Computed values

MACE-MPA-0 (machine-learned potential) run on ordered NaGa₀.₅Al₀.₅O₂ (space group I-4) finished: cell volume V = 210.9 Å³, number of atoms in the cell = 16
r2SCAN meta-GGA run on NbV₂W₃Mo₆ (space group Cmmm) finished: cell volume V = 371.8 Å³, number of formula units Z = 2